DFT results

When Nb2O2F3 (C2/c) is calculated with hybrid DFT (HSE06), the theoretical band gap is 1.02 eV.
We ran DFT (r2SCAN) on Ba4GeP (I41/amd) and found that its nearest neighbours (Ba–P) is 3.38 Å and its nearest neighbours (Ba–Ge) is 3.42 Å.
When monoclinic Cu2SiS3 (Cc) is calculated with HSE06 + spin-orbit coupling, the undoped conductivity over relaxation time (900 K) is 0.00017 ×10¹⁸ per Ω m s.
When NaCSO3Cl3·H2O (P2_1/c) is calculated with r²SCAN+rVV10, the elastic constant (C44) is 9.4 GPa, the elastic constant (C55) is 7.7 GPa, the elastic constant (C66) is 5.8 GPa, the elastic constant (C15) is -1.8 GPa, the elastic constant (C25) is -1.1 GPa and the elastic constant (C35) is -2.6 GPa.
We ran DFT (r2SCAN) on PdCoHf2 (Fm-3m) and found that its volume is 17.1 Å³/atom.
When N on Se's site in Cu2CdGeSeS3 (Cm) (in the growth that favours it most) is calculated with r²SCAN with HSE06 band edges, the formation energy with Fermi level in mid gap is 2.68 eV.
We ran r²SCAN+rVV10 on In2ZnTe2S2 (C2) and found that its mean electron effective mass is 0.20 m_e.
We ran DFT (r2SCAN) on a C15 Cr2Ti(111) slab (top layer half a layer of Cr, then Ti) and found that its outer atoms move out from slab middle (Cr) is -0.29 Å.
When the (100) surface of Y7Ga16Sb (Amm2) is calculated with DFT (r2SCAN), the surface energy is 1.14 J/m2.
When ZnGeP2(110) with a Ga2AsP(100) [zincblende (110)] overlayer is calculated with r²SCAN+rVV10, the work of separation is 2.06 J/m², the shortest distance across is 2.32 Å and the interface dipole is -0.148 eV.
When SrFe4O8 (P-1) is calculated with r²SCAN+U shifted to the HSE06 gap, the refractive index at long wavelengths is 2.22, the electronic permittivity is 4.92, the refractive index at 589 nm is 2.41, the birefringence at long wavelengths is 0.571, the birefringence at 589 nm is 0.880 and the onset of direct absorption at 1 per μm is 1.88 eV.
When AuRh3Ca2 (R-3m) is calculated with DFT (r2SCAN), the theoretical band gap is 0.00 eV.